Calculated properties

crystal  symmetry  functional  remark  result
AgPdP2O7  C2  DFT (r2SCAN)  -  11 component of the elastic stiffness tensor in Voigt notation 186 GPa; 12 component of the elastic stiffness tensor in Voigt notation 72.8 GPa; 13 component of the elastic stiffness tensor in Voigt notation 87.2 GPa; 22 component of the elastic stiffness tensor in Voigt notation 197 GPa; 23 component of the elastic stiffness tensor in Voigt notation 113 GPa; 33 component of the elastic stiffness tensor in Voigt notation 148 GPa
La2CoCrO6  P21/c  r²SCAN+U  -  46 component of the elastic stiffness tensor in Voigt notation 3.3 GPa
GaSn2Sb  I-42d  r²SCAN+rVV10  -  11 component of the elastic stiffness tensor in Voigt notation 72.0 GPa; 12 component of the elastic stiffness tensor in Voigt notation 35.9 GPa; 13 component of the elastic stiffness tensor in Voigt notation 34.4 GPa; 33 component of the elastic stiffness tensor in Voigt notation 73.1 GPa; 44 component of the elastic stiffness tensor in Voigt notation 34.4 GPa; 66 component of the elastic stiffness tensor in Voigt notation 35.3 GPa
Sc2AsSe  R-3m  DFT (r2SCAN)  -  11 component of the elastic stiffness tensor in Voigt notation 164 GPa; 12 component of the elastic stiffness tensor in Voigt notation 45.3 GPa; 13 component of the elastic stiffness tensor in Voigt notation 56.9 GPa; 33 component of the elastic stiffness tensor in Voigt notation 145 GPa; 44 component of the elastic stiffness tensor in Voigt notation 70.9 GPa; 14 component of the elastic stiffness tensor in Voigt notation 18.0 GPa
C12H28N4O2P2  P-1  r²SCAN+rVV10  -  45 component of the elastic stiffness tensor in Voigt notation 0.8 GPa; 46 component of the elastic stiffness tensor in Voigt notation 0.5 GPa; 56 component of the elastic stiffness tensor in Voigt notation -0.5 GPa
TiNbSn  Cmcm  DFT (r2SCAN)  -  44 component of the elastic stiffness tensor in Voigt notation 59.7 GPa; 55 component of the elastic stiffness tensor in Voigt notation 90.4 GPa; 66 component of the elastic stiffness tensor in Voigt notation 59.9 GPa
Ca2PdGe  Amm2  DFT (r2SCAN)  -  11 component of the elastic stiffness tensor in Voigt notation 52.0 GPa; 12 component of the elastic stiffness tensor in Voigt notation 34.5 GPa; 13 component of the elastic stiffness tensor in Voigt notation 48.3 GPa; 22 component of the elastic stiffness tensor in Voigt notation 61.4 GPa; 23 component of the elastic stiffness tensor in Voigt notation 34.0 GPa; 33 component of the elastic stiffness tensor in Voigt notation 85.4 GPa
ScMoFe  Imma  DFT (r2SCAN)  -  44 component of the elastic stiffness tensor in Voigt notation 63.1 GPa; 55 component of the elastic stiffness tensor in Voigt notation 55.0 GPa; 66 component of the elastic stiffness tensor in Voigt notation 51.0 GPa
CsBr2F  P4/mmm  r²SCAN+rVV10  -  11 component of the elastic stiffness tensor in Voigt notation 27.2 GPa; 12 component of the elastic stiffness tensor in Voigt notation 14.3 GPa; 13 component of the elastic stiffness tensor in Voigt notation 8.2 GPa; 33 component of the elastic stiffness tensor in Voigt notation 93.1 GPa; 44 component of the elastic stiffness tensor in Voigt notation 1.6 GPa; 66 component of the elastic stiffness tensor in Voigt notation 11.5 GPa
La2Pt2Te  P4/mbm  r²SCAN+rVV10  -  11 component of the elastic stiffness tensor in Voigt notation 106 GPa; 12 component of the elastic stiffness tensor in Voigt notation 88.5 GPa; 13 component of the elastic stiffness tensor in Voigt notation 63.9 GPa; 33 component of the elastic stiffness tensor in Voigt notation 161 GPa; 44 component of the elastic stiffness tensor in Voigt notation 24.2 GPa; 66 component of the elastic stiffness tensor in Voigt notation 31.5 GPa
HfPt6Al  P4/mmm  DFT (r2SCAN)  -  11 component of the elastic stiffness tensor in Voigt notation 339 GPa; 12 component of the elastic stiffness tensor in Voigt notation 196 GPa; 13 component of the elastic stiffness tensor in Voigt notation 203 GPa; 33 component of the elastic stiffness tensor in Voigt notation 341 GPa; 44 component of the elastic stiffness tensor in Voigt notation 122 GPa; 66 component of the elastic stiffness tensor in Voigt notation 119 GPa
Ag(BF4)2  C2/m  r²SCAN+rVV10  elastically unstable  44 component of the elastic stiffness tensor in Voigt notation -4.4 GPa; 55 component of the elastic stiffness tensor in Voigt notation 25.7 GPa; 66 component of the elastic stiffness tensor in Voigt notation 2.3 GPa; 15 component of the elastic stiffness tensor in Voigt notation -11.7 GPa; 25 component of the elastic stiffness tensor in Voigt notation 25.6 GPa; 35 component of the elastic stiffness tensor in Voigt notation -2.4 GPa
Ag2GeSiS4  Pmn21  DFT (r2SCAN)  -  44 component of the elastic stiffness tensor in Voigt notation 6.5 GPa; 55 component of the elastic stiffness tensor in Voigt notation 16.4 GPa; 66 component of the elastic stiffness tensor in Voigt notation 9.9 GPa
Ga2Se2S  Cc  DFT (r2SCAN)  -  44 component of the elastic stiffness tensor in Voigt notation 25.1 GPa; 55 component of the elastic stiffness tensor in Voigt notation 24.0 GPa; 66 component of the elastic stiffness tensor in Voigt notation 18.4 GPa; 15 component of the elastic stiffness tensor in Voigt notation -2.1 GPa; 25 component of the elastic stiffness tensor in Voigt notation -1.0 GPa; 35 component of the elastic stiffness tensor in Voigt notation -2.3 GPa
CoAlF6  P-1  r²SCAN+U  -  45 component of the elastic stiffness tensor in Voigt notation -6.4 GPa; 46 component of the elastic stiffness tensor in Voigt notation -4.6 GPa; 56 component of the elastic stiffness tensor in Voigt notation -30.0 GPa
C28H28N4O2S2  P-1  r²SCAN+rVV10  -  44 component of the elastic stiffness tensor in Voigt notation 12.1 GPa; 55 component of the elastic stiffness tensor in Voigt notation 2.7 GPa; 66 component of the elastic stiffness tensor in Voigt notation 5.1 GPa; 14 component of the elastic stiffness tensor in Voigt notation 2.4 GPa; 15 component of the elastic stiffness tensor in Voigt notation -0.3 GPa; 16 component of the elastic stiffness tensor in Voigt notation 0.1 GPa
NaSn2Cl5  Pnnm  r²SCAN+rVV10  -  44 component of the elastic stiffness tensor in Voigt notation 11.6 GPa; 55 component of the elastic stiffness tensor in Voigt notation 12.9 GPa; 66 component of the elastic stiffness tensor in Voigt notation 15.4 GPa
MnZr3Se6  R-3  DFT (r2SCAN)  -  11 component of the elastic stiffness tensor in Voigt notation 118 GPa; 12 component of the elastic stiffness tensor in Voigt notation 27.7 GPa; 13 component of the elastic stiffness tensor in Voigt notation 28.0 GPa; 33 component of the elastic stiffness tensor in Voigt notation 75.7 GPa; 44 component of the elastic stiffness tensor in Voigt notation 31.2 GPa; 14 component of the elastic stiffness tensor in Voigt notation 0.0 GPa
monoclinic potassium hexabromotellurate(IV)  -  r²SCAN+rVV10  -  11 component of the elastic stiffness tensor in Voigt notation 20.5 GPa; 12 component of the elastic stiffness tensor in Voigt notation 11.6 GPa; 13 component of the elastic stiffness tensor in Voigt notation 13.1 GPa; 22 component of the elastic stiffness tensor in Voigt notation 17.6 GPa; 23 component of the elastic stiffness tensor in Voigt notation 12.9 GPa; 33 component of the elastic stiffness tensor in Voigt notation 22.8 GPa
La2Ni16In  R3m  DFT (r2SCAN)  -  11 component of the elastic stiffness tensor in Voigt notation 247 GPa; 12 component of the elastic stiffness tensor in Voigt notation 111 GPa; 13 component of the elastic stiffness tensor in Voigt notation 94.5 GPa; 33 component of the elastic stiffness tensor in Voigt notation 273 GPa; 44 component of the elastic stiffness tensor in Voigt notation 54.8 GPa; 14 component of the elastic stiffness tensor in Voigt notation -4.3 GPa
WPdPt6  P4/mmm  DFT (r2SCAN)  -  11 component of the elastic stiffness tensor in Voigt notation 356 GPa; 12 component of the elastic stiffness tensor in Voigt notation 225 GPa; 13 component of the elastic stiffness tensor in Voigt notation 223 GPa; 33 component of the elastic stiffness tensor in Voigt notation 357 GPa; 44 component of the elastic stiffness tensor in Voigt notation 113 GPa; 66 component of the elastic stiffness tensor in Voigt notation 122 GPa
Mg3Rh4Cu  Pmmm  DFT (r2SCAN)  -  11 component of the elastic stiffness tensor in Voigt notation 200 GPa; 12 component of the elastic stiffness tensor in Voigt notation 113 GPa; 13 component of the elastic stiffness tensor in Voigt notation 113 GPa; 22 component of the elastic stiffness tensor in Voigt notation 253 GPa; 23 component of the elastic stiffness tensor in Voigt notation 63.4 GPa; 33 component of the elastic stiffness tensor in Voigt notation 253 GPa
Hf2TiNi2Pt2As4  Pm  DFT (r2SCAN)  -  46 component of the elastic stiffness tensor in Voigt notation -5.6 GPa
Cu2SiSe3  Cc  DFT (r2SCAN)  -  46 component of the elastic stiffness tensor in Voigt notation -10.1 GPa
La2PdAg  P21/m  DFT (r2SCAN)  -  46 component of the elastic stiffness tensor in Voigt notation 1.7 GPa
MgUB2O7  Pbcm  DFT (r2SCAN)  -  11 component of the elastic stiffness tensor in Voigt notation 283 GPa; 12 component of the elastic stiffness tensor in Voigt notation 116 GPa; 13 component of the elastic stiffness tensor in Voigt notation 18.4 GPa; 22 component of the elastic stiffness tensor in Voigt notation 224 GPa; 23 component of the elastic stiffness tensor in Voigt notation 26.7 GPa; 33 component of the elastic stiffness tensor in Voigt notation 125 GPa
trinickel diarsenide  Ibam  DFT (r2SCAN)  -  11 component of the elastic stiffness tensor in Voigt notation 242 GPa; 12 component of the elastic stiffness tensor in Voigt notation 104 GPa; 13 component of the elastic stiffness tensor in Voigt notation 85.0 GPa; 22 component of the elastic stiffness tensor in Voigt notation 233 GPa; 23 component of the elastic stiffness tensor in Voigt notation 96.8 GPa; 33 component of the elastic stiffness tensor in Voigt notation 268 GPa
CaCoN  P4/mmm  DFT (r2SCAN)  -  11 component of the elastic stiffness tensor in Voigt notation 154 GPa; 12 component of the elastic stiffness tensor in Voigt notation 56.3 GPa; 13 component of the elastic stiffness tensor in Voigt notation 26.0 GPa; 33 component of the elastic stiffness tensor in Voigt notation 500 GPa; 44 component of the elastic stiffness tensor in Voigt notation 32.4 GPa; 66 component of the elastic stiffness tensor in Voigt notation 70.0 GPa
Cr3PdP4  Pm  DFT (r2SCAN)  -  11 component of the elastic stiffness tensor in Voigt notation 220 GPa; 12 component of the elastic stiffness tensor in Voigt notation 42.1 GPa; 13 component of the elastic stiffness tensor in Voigt notation 65.5 GPa; 22 component of the elastic stiffness tensor in Voigt notation 147 GPa; 23 component of the elastic stiffness tensor in Voigt notation 59.1 GPa; 33 component of the elastic stiffness tensor in Voigt notation 201 GPa
AgSn2TeSe3  R-3m  r²SCAN+rVV10  -  11 component of the elastic stiffness tensor in Voigt notation 80.5 GPa; 12 component of the elastic stiffness tensor in Voigt notation 54.5 GPa; 13 component of the elastic stiffness tensor in Voigt notation 39.2 GPa; 33 component of the elastic stiffness tensor in Voigt notation 56.2 GPa; 44 component of the elastic stiffness tensor in Voigt notation 8.6 GPa; 14 component of the elastic stiffness tensor in Voigt notation 8.2 GPa
MgCoP4O12  C2/c  r²SCAN+U  -  11 component of the elastic stiffness tensor in Voigt notation 93.8 GPa; 12 component of the elastic stiffness tensor in Voigt notation 37.2 GPa; 13 component of the elastic stiffness tensor in Voigt notation 41.4 GPa; 22 component of the elastic stiffness tensor in Voigt notation 144 GPa; 23 component of the elastic stiffness tensor in Voigt notation 63.8 GPa; 33 component of the elastic stiffness tensor in Voigt notation 115 GPa
LaCuIn5  P4/mmm  DFT (r2SCAN)  -  11 component of the elastic stiffness tensor in Voigt notation 94.9 GPa; 12 component of the elastic stiffness tensor in Voigt notation 33.2 GPa; 13 component of the elastic stiffness tensor in Voigt notation 44.4 GPa; 33 component of the elastic stiffness tensor in Voigt notation 101 GPa; 44 component of the elastic stiffness tensor in Voigt notation 15.6 GPa; 66 component of the elastic stiffness tensor in Voigt notation 35.8 GPa